Task: estimate the PET-OMat-S (machine-learned potential) result for Ni4Au3 (space group I4/mmm).
Answer: Voigt–Reuss–Hill shear modulus 32.82 GPa, modulus of elasticity (Hill average) 92.24 GPa, c11 199.9 GPa, c12 143.4 GPa, c13 157.0 GPa and c33 162.0 GPa

Task: estimate the SevenNet-0+D3(BJ) (machine-learned potential) result for LuScGe2O7 (space group C2).
Answer: Voigt–Reuss–Hill shear modulus 48.69 GPa, modulus of elasticity (Hill average) 130.2 GPa, Voigt-Reuss-Hill Poisson ratio ν_VRH 0.337, longitudinal sound speed in the polycrystalline material 5.979 km/s, transverse elastic wave velocity in the polycrystal 2.964 km/s and Debye temperature from elastic constants 421.3 K

Q: What does MACE-MPA-0 (machine-learned potential) give for Ba2BO3Cl (space group P-3m1)?
A: The Voigt–Reuss–Hill shear modulus is 20.20 GPa, the modulus of elasticity (Hill average) is 52.48 GPa, the c11 is 94.23 GPa, the c12 is 42.04 GPa, the c13 is 21.86 GPa and the c33 is 54.29 GPa.

Q: What does PET-MAD-S 1.6 (machine-learned potential) give for W2Ir3RhAl2 (space group I4mm)?
A: The Voigt–Reuss–Hill shear modulus is 144.8 GPa, the modulus of elasticity (Hill average) is 359.0 GPa, the highest zone-center phonon frequency of the computed cell is 376.6 cm^-1, the enthalpy of mixing ΔH_mix from the P4/mmm end members WRh2Al and WIr2Al is -6.795 meV atom⁻¹, the Voigt-Reuss-Hill Poisson ratio ν_VRH is 0.240 and the longitudinal sound speed in the polycrystalline material is 5.124 km/s.

Task: estimate the PET-OMat-S (machine-learned potential) result for half-Heusler HfIrBi.
Answer: Voigt–Reuss–Hill shear modulus 54.28 GPa, modulus of elasticity (Hill average) 142.7 GPa, c11 202.1 GPa, c12 90.79 GPa, c44 53.38 GPa and Voigt-Reuss-Hill Poisson ratio ν_VRH 0.314

Task: estimate the PBEsol result for Sr3Lu2O5Te (space group P4/mmm).
Answer: Voigt–Reuss–Hill shear modulus 35.78 GPa, modulus of elasticity (Hill average) 93.82 GPa, c11 150.9 GPa, c12 102.9 GPa and c13 43.16 GPa

Q: What does MACE-MPA-0 (machine-learned potential) give for WTi2IrO8 (space group Cmm2)?
A: The Voigt–Reuss–Hill shear modulus is 70.30 GPa, the modulus of elasticity (Hill average) is 189.2 GPa and the Voigt-Reuss-Hill Poisson ratio ν_VRH is 0.345.

Q: What does PET-OMat-S (machine-learned potential) give for CrPt5 (space group Cmmm)?
A: The Voigt–Reuss–Hill shear modulus is 78.51 GPa, the modulus of elasticity (Hill average) is 210.5 GPa, the Voigt-Reuss-Hill Poisson ratio ν_VRH is 0.340, the longitudinal sound speed in the polycrystalline material is 4.147 km/s, the transverse elastic wave velocity in the polycrystal is 2.040 km/s and the Debye temperature from elastic constants is 276.1 K.

Task: estimate the PBEsol result for Li2In2SiS6 (space group Cc).
Answer: Voigt–Reuss–Hill shear modulus 16.88 GPa, modulus of elasticity (Hill average) 42.27 GPa, Voigt-Reuss-Hill Poisson ratio ν_VRH 0.252, longitudinal sound speed in the polycrystalline material 3.967 km/s and transverse elastic wave velocity in the polycrystal 2.284 km/s

Task: estimate the SevenNet-0+D3(BJ) (machine-learned potential) result for InB6Sb7 (space group R3).
Answer: Voigt–Reuss–Hill shear modulus 28.39 GPa, modulus of elasticity (Hill average) 78.07 GPa, c11 145.5 GPa, c12 83.72 GPa, c13 80.72 GPa and c33 155.7 GPa

Task: estimate the SevenNet-0 (machine-learned potential) result for Tl7Sn3 (space group C2/m) (remark: doubtful: it relaxed to a cell whose proportions differ from the given one's by over 8%).
Answer: Voigt–Reuss–Hill shear modulus 3.96 GPa, modulus of elasticity (Hill average) 11.36 GPa, Voigt-Reuss-Hill Poisson ratio ν_VRH 0.434, longitudinal sound speed in the polycrystalline material 1.873 km/s, transverse elastic wave velocity in the polycrystal 0.641 km/s and Debye temperature from elastic constants 69.25 K

Q: What does SevenNet-l3i5+D3(BJ) (machine-learned potential) give for Al2Ge4O11 (space group P-1)?
A: The Voigt–Reuss–Hill shear modulus is 30.19 GPa, the modulus of elasticity (Hill average) is 74.15 GPa and the Voigt-Reuss-Hill Poisson ratio ν_VRH is 0.228.